Calculated properties

compound	symmetry	case	theory	result
(001) AgMg$_{2}$InSe$_{4}$ surface	I$\bar{4}$2m	outermost layer half a layer of Mg, subsurface 2 Se	r2SCAN+rVV10	E$_{SS}$ − E$_{V}$ (filled surface states) 0.43 eV; average surface stress (f$_{xx}$ + f$_{yy}$)/2 (positive in tension) -0.7 N/m
(11$\bar{2}$0) Y$_{3}$CoAlS$_{7}$ surface	P6$_{3}$	outermost layer Y, subsurface YS	r2SCAN	E$_{SS}$ − E$_{V}$ (filled surface states) 0.15 eV; average surface stress (f$_{xx}$ + f$_{yy}$)/2 (positive in tension) 0.4 N/m
hexagonal Na3Bi	P63/mmc	(10-11) surface, ending in Na over 2 Na	r2SCAN+rVV10	E$_{SS}$ − E$_{V}$ (filled surface states) 0.13 eV; average surface stress (f$_{xx}$ + f$_{yy}$)/2 (positive in tension) 0.2 N/m
CaV2O4	C2221	(130) surface, ending in CaO over 2 O	r2SCAN+U	E$_{SS}$ − E$_{V}$ (filled surface states) 0.22 eV; unoccupied surface-state depth (E$_{c}$ − E$_{ss}$) 0.12 eV; average surface stress (f$_{xx}$ + f$_{yy}$)/2 (positive in tension) 2.0 N/m
CsSeCN	Pnma	(100) surface, ending in Se over C (out of CsC), N, Cs (out of CsC) and Se	r2SCAN+rVV10	E$_{SS}$ − E$_{V}$ (filled surface states) 0.84 eV; average surface stress (f$_{xx}$ + f$_{yy}$)/2 (positive in tension) 0.1 N/m
(10$\bar{1}$7) Ba$_{2}$La$_{2}$NiTe$_{2}$O$_{12}$ surface	R$\bar{3}$	outermost layer O, subsurface O, half a layer of Ni, BaLa, TeO, O and O	r2SCAN+U	E$_{SS}$ − E$_{V}$ (filled surface states) 0.17 eV; unoccupied surface-state depth (E$_{c}$ − E$_{ss}$) 0.68 eV; average surface stress (f$_{xx}$ + f$_{yy}$)/2 (positive in tension) 0.7 N/m
Ca2GeB2O7	P-421m	(101) surface, ending in O (out of BO3) over Ca, BO2 (out of BO3) and GeO	r2SCAN	E$_{SS}$ − E$_{V}$ (filled surface states) 0.20 eV; unoccupied surface-state depth (E$_{c}$ − E$_{ss}$) 0.75 eV; average surface stress (f$_{xx}$ + f$_{yy}$)/2 (positive in tension) 0.6 N/m
C24H26Cd2N4O10	P-1	(-111) surface, ending in H over 2 H	r2SCAN+rVV10	E$_{SS}$ − E$_{V}$ (filled surface states) 0.31 eV; average surface stress (f$_{xx}$ + f$_{yy}$)/2 (positive in tension) 0.3 N/m
(001) FeRuO$_{4}$ surface	P2$_{1}$/c	outermost layer 2 O, subsurface FeRu	r2SCAN	E$_{SS}$ − E$_{V}$ (filled surface states) 0.23 eV; average surface stress (f$_{xx}$ + f$_{yy}$)/2 (positive in tension) 1.2 N/m
(10$\bar{1}$1) 9R-CsNiF$_{3}$ surface	-	outermost layer half a layer of CsF, subsurface Cs	r2SCAN+U	E$_{SS}$ − E$_{V}$ (filled surface states) 0.30 eV; unoccupied surface-state depth (E$_{c}$ − E$_{ss}$) 0.78 eV; average surface stress (f$_{xx}$ + f$_{yy}$)/2 (positive in tension) 0.3 N/m
Ba5Nb4O15	P-3m1	(10-10) surface, ending in half a plane of O over Ba2NbO2	r2SCAN	E$_{SS}$ − E$_{V}$ (filled surface states) 0.10 eV; average surface stress (f$_{xx}$ + f$_{yy}$)/2 (positive in tension) -0.4 N/m
(0001) Y$_{6}$IrO$_{12}$ surface	R$\bar{3}$	outermost layer 3 O, subsurface 3 O and 3 Y	r2SCAN	E$_{SS}$ − E$_{V}$ (filled surface states) 0.26 eV; average surface stress (f$_{xx}$ + f$_{yy}$)/2 (positive in tension) 2.0 N/m
Ce3Si2S8Br	C2/c	(110) surface, ending in half a plane of Br over Ce	r2SCAN	E$_{SS}$ − E$_{V}$ (filled surface states) 0.53 eV; average surface stress (f$_{xx}$ + f$_{yy}$)/2 (positive in tension) -0.1 N/m
(20$\bar{1}$) Zr$_{2}$O(AsO$_{4}$)$_{2}$ surface	C2/m	outermost layer O, subsurface O and As	r2SCAN	E$_{SS}$ − E$_{V}$ (filled surface states) 0.41 eV; unoccupied surface-state depth (E$_{c}$ − E$_{ss}$) 0.33 eV; average surface stress (f$_{xx}$ + f$_{yy}$)/2 (positive in tension) 1.3 N/m
(001) ZnSn$_{2}$O$_{5}$ surface	Cmcm	outermost layer half a layer of ZnO, subsurface O	r2SCAN	E$_{SS}$ − E$_{V}$ (filled surface states) 0.45 eV; average surface stress (f$_{xx}$ + f$_{yy}$)/2 (positive in tension) -1.0 N/m
(10$\bar{1}$4) ZnMn$_{3}$O$_{7}$ surface	R$\bar{3}$	outermost layer O, subsurface O and Mn	r2SCAN+U	E$_{SS}$ − E$_{V}$ (filled surface states) 1.01 eV; average surface stress (f$_{xx}$ + f$_{yy}$)/2 (positive in tension) 0.2 N/m